{"formula": "SrCd5Bi4", "sg": "P-3m1", "xc": "PBEsol", "cell volume V (10 atoms) [Å³]": 299.9}